Simulation summary

orthorhombic In1 Pt3 Sn5 in Imm2, Hᵢ by BEEF-vdW => change in total cell magnetisation on addition of one hydrogen atom 0.00 μB
tetragonal C1 N1 Nb1 Ti1 in P4/mmm, Hᵢ by r2SCAN meta-GGA => change in total cell magnetisation on addition of one hydrogen atom 0.00 μB